Calculations on hexagonal perovskite Ba3MgRu2O9 with r²SCAN shifted to the HSE06 gap yield a refractive index at long wavelengths of 2.31, an electronic permittivity of 5.33, a refractive index at 589 nm of 2.50, a birefringence at long wavelengths of 0.162, a birefringence at 589 nm of 0.297 and an onset of direct absorption at 1 per μm of 2.79 eV.

With r²SCAN+U and HSE06, we obtain for orthorhombic LiNiPO4 (#63) a strongest infrared line of 909 cm-1, a strongest infrared line's intensity of 1139 km/mol, a total infrared intensity of 4565 km/mol and a highest polar longitudinal frequency of 1187 cm-1.

Calculations on monoclinic Cs2PuO2Cl4 (#12) with r²SCAN+rVV10 yield a sizes of spin moments (with spin-orbit coupling, Pu) of 1.49 μB and a net spin moment (with spin-orbit coupling) of 1.87 μB per formula unit.

Calculations on the Sn-Zn pair (Sn_Ga–Zn_Ga) in monoclinic InGaZnO4 (#10) (ordered mixed crystal) with PBE0 yield a binding energy (positive if they attract) (Sn_Ga(+1) + Zn_Ga(0) → Sn_Ga–Zn_Ga(+1)) of 0.11 eV and a binding energy (positive if they attract) (Sn_Ga(+1) + Zn_Ga(-1) → Sn_Ga–Zn_Ga(0)) of 0.55 eV.

With r2SCAN meta-GGA, we obtain for orthorhombic CaNiPt (#74) an electrons per atom (filled shells, Ni 3d) of 9.0, a band centre from the Fermi level (filled shells, Ni 3d) of -1.51 eV, an electrons per atom (filled shells, Pt 5d) of 9.2 and a band centre from the Fermi level (filled shells, Pt 5d) of -3.58 eV.

With r²SCAN + SOC, we obtain for rhombohedral CaRuO3 (#148) a magnetic anisotropy constant of -11.0 MJ/m³ and a magnetic anisotropy energy of -4.3 meV per magnetic atom.

With anisotropic Eliashberg theory in r²SCAN, we obtain for orthorhombic La5Pd4S (#71) (spin-orbit: if heavy) a superconducting temperature by anisotropic Eliashberg theory in r2SCAN, with any correction for spin-orbit coupling of 1.5 K.

Calculations on Zr substituting for Nb (Zr_Nb) in a-O-Nb (28.6 at.% Nb, balance O) (averaged over sites) with HSE06 hybrid DFT (remark: this method failed its lab check; a learned potential made the glass) yield a transition level above valence band (0/-1) of 1.09 eV and a transition level below conduction band (0/-1) of 3.22 eV.

Calculations on cubic ZrPdPtIn (#216) with r2SCAN meta-GGA yield an absorption of a small sphere in water (400 to 700 nm) of 16 μm²/μm³ and an absorption of a small sphere in water (700 to 1350 nm) of 8.6 μm²/μm³.

With HSE06 hybrid DFT, we obtain for the (010) surface of Ca3Ge2P4 (P21/c) (ending in Ca2P over P, from the bulk band edges) a surface electron affinity of 3.27 eV.

Calculations on La2Ir4AgGe3 (P-4m2) with r2SCAN meta-GGA yield a volume of 19.1 Å³/atom.

With DFT-LDA, we obtain for rhombohedral Hf2MnCo3 (#166) an energy of formation of -0.41 eV/atom.